Simulation summary

Calculations on Hf3ZrO8 (space group No. 38) with MACE-MPA-0 (machine-learned potential) yield a cell volume V (24 atoms) of 273.7 Å³ and a volume per atom of 11.40 Å³.
Calculations on Ce3ZrO8 (space group No. 123) with DFT-r2SCAN yield a unit-cell volume of 153.2 Å³ and a number of atoms in the cell of 12.
With DFT-r2SCAN, we obtain for Ru4Rh2NiAl7 (space group No. 12) a cell volume V of 363.9 Å³, a number of formula units Z of 2 and a volume per atom of 13.00 Å³.
Calculations on BiSbSe3 (space group No. 8) with PET-OMAD-S+D3(BJ) (machine-learned potential) yield a conventional cell volume of 256.8 Å³, a number of formula units Z of 2 and a volume per atom of 25.68 Å³.
Calculations on Zr2ZnO (space group No. 63) with DFT-r2SCAN yield a conventional cell volume of 246.5 Å³ and a number of formula units Z of 4.
With DFT (LDA), we obtain for AgCuCdSnSe4 (space group No. 82) a conventional cell volume (16 atoms) of 394.3 Å³.
With DFT-r2SCAN, we obtain for ZrTi2V2N5 (space group No. 139) a volume of the unit cell of 195.7 Å³, a number of formula units Z of 2 and a volume per atom of 9.786 Å³.
With r2SCAN+rVV10, we obtain for Tl2LaTbSe4 (space group No. 10) a cell volume (Z = 1) of 241.4 Å³ and a volume per atom of 30.17 Å³.
With DFT-PBEsol, we obtain for Li5HF4 (space group C2/m) a volume of the conventional unit cell of 161.0 Å³ and a number of formula units Z of 2.
With CHGNet 0.3.0 (machine-learned potential), we obtain for CrB-type molybdenum monoboride a unit cell volume (8 atoms) of 83.73 Å³ and a volume per atom of 10.47 Å³.
Calculations on NiPtIrO6 (space group No. 163) with r2SCAN+U yield a unit cell volume (Z = 2) of 193.7 Å³.
With SevenNet-l3i5 (machine-learned potential), we obtain for IrPd7 (space group Fm-3m) a unit cell volume of 489.0 Å³ and a number of formula units Z of 4.
With PET-OMat-S (machine-learned potential), we obtain for Ti3Pt3GeSi2 (space group P-62m) a unit cell volume of 139.0 Å³ and a number of atoms in the cell of 9.
Calculations on KB2H7 (space group No. 34) with DFT-r2SCAN yield a volume of the conventional unit cell of 220.2 Å³ and a number of formula units Z of 2.
Calculations on Pb3GaPO7 (space group No. 186) with MACE-MPA-0 (machine-learned potential) yield a cell volume of 418.2 Å³ and a number of atoms in the cell of 24.
Calculations on GaAlNAs (space group Pmn21) with DFT-r2SCAN yield a conventional cell volume (8 atoms) of 129.2 Å³ and a volume per atom of 16.15 Å³.
With WC, we obtain for ScIrCoGa (space group F-43m) a volume of the conventional unit cell of 224.4 Å³ and a number of atoms in the cell of 16.
With PET-OMat-S (machine-learned potential), we obtain for Cu4NiAl5 (space group No. 123) a cell volume (10 atoms) of 129.5 Å³ and a volume per atom of 12.95 Å³.
With r2SCAN+U, we obtain for K3MoO5 (space group No. 186) a volume of the unit cell of 352.1 Å³ and a number of formula units Z of 2.
Calculations on La2CoGaO6 (space group R-3) with r2SCAN+U yield a cell volume V (hexagonal axes) of 340.8 Å³ and a number of atoms in the cell of 30.
Calculations on Hf2ZrN (space group Immm) with SevenNet-l3i5 (machine-learned potential) yield a unit cell volume (8 atoms) of 140.8 Å³ and a volume per atom of 17.60 Å³.
With r2SCANh, we obtain for TlY7Ta24N48 (space group No. 8) a unit cell volume of 1813 Å³ and a number of atoms in the cell of 160.
With SOGGA, we obtain for Ge3PbC4 (space group No. 6) a cell volume V of 114.9 Å³ and a number of formula units Z of 1.
Calculations on Sc6Ru3Pt2 (space group No. 71) with DFT-HSE06 yield a conventional cell volume of 393.4 Å³ and a number of formula units Z of 2.